When SnSeS (C2/m) (at 600 K) is calculated with r²SCAN+rVV10, the 100 × F_cubic/F_harmonic at classical thermal displacements is 23, the four-phonon scattering as a percentage of all scattering of heat-carrying phonons is 9 and the wave-like tunneling share of κL in percent is 4.

We ran r2SCAN on Rb2PbTe3O12 (R-3m) and found that its formation energy relative to the convex hull is 0.0 meV per atom, its cohesive energy Ec is 3.80 eV per atom, its theoretical density is 5.77 g/cm3 and its energy of formation including the spin-orbit interaction is -1.258 eV per atom.

When Mg14CuAl (P-6m2) is calculated with r2SCAN, the color coordinate L* is 96, the redness (a*) is 0.00, the b* (CIELAB color) is 0.00 and the C* is 0.00.

When TaCr2Si6 (C222) is calculated with r2SCAN, the Fermi-level density of states is 0.14 per eV per atom.

We ran r2SCAN on Ca2Ag3InGe4 (P-4m2) and found that its mean atoms-in-molecules (AIM) basin volume for Ca is 15.0 Å^3, its mean atoms-in-molecules (AIM) basin volume for Ag is 22.4 Å^3, its mean atoms-in-molecules (AIM) basin volume for In is 21.3 Å^3 and its mean atoms-in-molecules (AIM) basin volume for Ge is 23.5 Å^3.

When the (100) surface of TiIrP (Pnma) (ending in Ti over Ir) is calculated with r2SCAN, the outward relaxation of surface Ti atoms relative to the slab center is -0.34 Å.

When Tl2BaSn2Te4 (C2/m) (+1.5% uniaxial strain along [010]) is calculated with HSE06, the calculated smallest direct gap is 1.162 eV.

When C8H10BrN3O2 (Cc) is calculated with r²SCAN+rVV10, the valence-band hole effective mass at an angle of 19° to the reciprocal axis c* is 4.0 mₑ and the hole eff. mass (19° from a) is 8.1 mₑ.

When conduction electrons in barium telluride (Pm-3m) is calculated with HSE06+SOC, the maximum power factor per unit relaxation time (PF/τ) at 300 K is 8.0 ×10¹⁰ W/(m K² s), the maximum power factor per unit relaxation time (PF/τ) at 600 K is 28 ×10¹⁰ W/(m K² s) and the maximum power factor per unit relaxation time (PF/τ) at 900 K is 56 ×10¹⁰ W/(m K² s).

We ran r2SCAN on Ti2MnGa (P4/mmm) and found that its EFG tensor eigenvalue Vzz for Ti is -0.32 ×10²¹ V/m², its EFG asymmetry parameter η at the Ti site is 0.00, its abs(CQ) for Ti is 1.93 MHz, its highest Ti NQR frequency is 0.415 MHz, its EFG tensor eigenvalue Vzz for Mn is 3.03 ×10²¹ V/m² and its EFG asymmetry parameter η at the Mn site is 0.00.

We ran HSE06 on Ca2TmSbO6 (P21/c) (remark: 4f moments left out) and found that its magnetization M is 0.00 μB/atom.

We ran r2SCAN on Zr6CBi (R-3) and found that its EFG tensor eigenvalue Vzz for Bi is 16.5 ×10²¹ V/m², its EFG asymmetry parameter η at the Bi site is 0.00, its abs(CQ) for Bi is 169 MHz and its highest Bi NQR frequency is 28.1 MHz.

We ran r2SCAN on half-Heusler LiAlSi and found that its lattice thermal conductivity κa at 300 K from r2SCAN BTE calculations is 20.45 W/mK, its b-axis lattice thermal conductivity at 300 K from the Boltzmann transport equation with r2SCAN is 20.45 W/mK, its c-axis lattice thermal conductivity at 300 K from the Boltzmann transport equation with r2SCAN is 20.45 W/mK, its MFP below which phonons contribute 50% of κ_lat at 300 K (r²SCAN, BTE) is 36.4 nm, its r2SCAN-BTE orientationally averaged lattice thermal conductivity at 300 K in the isotopically pure limit is 21.03 W/mK and its τ_4ph⁻¹/τ_tot⁻¹ for heat-carrying modes (r2SCAN-BTE, T = 300 K) is 5.0 %.

When V2C on Ga2AsP(001) is calculated with r²SCAN with HSE06 band edges (remark: this method failed its lab check), the Ec − EF at the interface is 1.10 eV and the EF − Ev at the interface is 0.71 eV.

We ran r2SCAN on Y3Au4 (R-3) and found that its 450 nm reflectance is 40 %, its 550 nm reflectance is 59 %, its 633 nm reflectance is 66 % and its 650 nm reflectance is 68 %.

We ran HSE06 on Fe substituting for Si (Fe_{Si}) in amorphous ZrSiO4 (remark: this method failed its lab check; a learned potential made the glass; the carrier often lies away from the defect; often metastable) and found that its site-to-site spread (1σ) of the (-2/-3) transition level above the valence band maximum is 0.20 eV.

We ran PET-OMAD-S (machine-learned potential) on Co3Si (P63/mmc) (+2% uniaxial strain along [0001]) and found that its strain energy per atom is 4.957 meV per atom and its axial stress under uniaxial loading (tensile positive) is 7.777 GPa.

When TlCu2PdBr8 (P2/m) is calculated with r²SCAN+rVV10, the enthalpy of formation is -0.42 eV per atom.

We ran LDA on HfPdCuIn (Imm2) and found that its D(E) averaged from about 0.4 eV below to about 0.4 eV above EF is 0.408 states/eV per atom.

When HfZrBiAs (P-6m2) is calculated with r2SCAN, the plasma frequency ωp is 2.29 eV, the rms electron group velocity at EF is 4.15 ×10⁵ m/s, the ρλ is 43.0 ×10⁻¹⁶ Ω m², the lowest plasma frequency ωp is 2.00 eV, the ħω_p (max) is 2.42 eV and the electrical resistivity times electron mean free path (ρ·λ) for transport along the best axis is 38.3 ×10⁻¹⁶ Ω m².

When a Ge-on-O antisite (Ge_{O}) in inverse perovskite Sr3GeO (Pnma) (in the growth that favours it most) is calculated with r²SCAN+rVV10 with HSE06 band edges (remark: further charges may be stable), the formation energy E_f of the defect with charge +3 for a Fermi level at the top of the valence band is 3.75 eV, the formation energy E_f of the defect with charge +2 for a Fermi level at the top of the valence band is 3.24 eV, the formation energy E_f of the defect with charge +1 for a Fermi level at the top of the valence band is 3.09 eV, the formation energy E_f of the defect with charge 0 for a Fermi level at the top of the valence band is 3.55 eV, the formation energy E_f of the defect with charge -1 for a Fermi level at the top of the valence band is 3.98 eV and the formation energy E_f of the defect with charge -2 for a Fermi level at the top of the valence band is 4.68 eV.

We ran r2SCAN on Mg17CuZn11 (Cm) and found that its mean atoms-in-molecules (AIM) basin volume for Mg is 7.7 Å^3, its mean atoms-in-molecules (AIM) basin volume for Cu is 35.0 Å^3 and its mean atoms-in-molecules (AIM) basin volume for Zn is 32.3 Å^3.

We ran r²SCAN and r²SCAN+rVV10 on InTeI (P21/c) and found that its max. polar LO freq. is 199 cm⁻¹.

We ran RPBE on wolframite-type zinc tungstate (remark: it relaxed far from the starting structure) and found that its orientation-averaged shear modulus G is 17.0 GPa, its E_iso is 42.0 GPa, its isotropic Poisson ratio ν is 0.239, its single-crystal elastic constant C11 is 134 GPa, its single-crystal elastic constant C12 is 1.9 GPa and its single-crystal elastic constant C13 is 56.3 GPa.